First-principles data

compound	symmetry	method	result
C₈H₇IO₂Ru	#2	r2SCAN+rVV10	energy above the convex hull 166 meV/atom; cohesive energy (E_coh) 5.07 eV per atom; volumetric mass density 2.58 g/cm3; formation energy with SOC -0.231 eV per atom
NaInGeTe4	I-4	r2SCAN+rVV10	energy above the convex hull 31 meV/atom; cohesive energy (E_coh) 2.97 eV per atom; volumetric mass density 4.91 g/cm3; formation energy with SOC -0.417 eV per atom
K3InF4	Pmn21	r²SCAN	energy above the convex hull 71 meV/atom; cohesive energy (E_coh) 3.70 eV per atom; volumetric mass density 3.28 g/cm3
CeCl₂RbTe	#63	r2SCAN+rVV10	energy above the convex hull 67 meV/atom; cohesive energy (E_coh) 4.26 eV per atom; volumetric mass density 3.97 g/cm3; formation energy with SOC -2.194 eV per atom
lutetium titanium oxide (Lu₂TiO₅)	#15	r²SCAN	energy above the convex hull 65 meV/atom; cohesive energy (E_coh) 7.08 eV per atom; volumetric mass density 7.91 g/cm3
palladium chromium bromide (PdCrBr₆)	#12	r2SCAN+U+rVV10	energy above the convex hull 104 meV/atom; volumetric mass density 4.80 g/cm3
CrVF6	R-3	r2SCAN+U	energy above the convex hull 0.0 meV/atom; volumetric mass density 3.75 g/cm3
potassium chromium bromide (K₂CrBr₄)	#123	r2SCAN+U+rVV10	energy above the convex hull 29 meV/atom; volumetric mass density 3.19 g/cm3